First-principles data

famatinite-type InGa3N4 by r2SCAN+rVV10 => cell volume 195.8 Å³, number of formula units Z 2, volume per atom 12.24 Å³
PdP2O6 (Pmna) by MACE-MPA-0 (machine-learned potential) => cell volume (18 atoms) 276.2 Å³, volume per atom 15.35 Å³
Mg2Pd2Ag3Au9 (C2) by PET-OMat-S (machine-learned potential) => cell volume (Z = 2) 558.4 Å³, volume per atom 17.45 Å³
Bi2SnS5 (C2/m) by r2SCAN => cell volume 795.5 Å³, number of atoms in the cell 32, volume per atom 24.86 Å³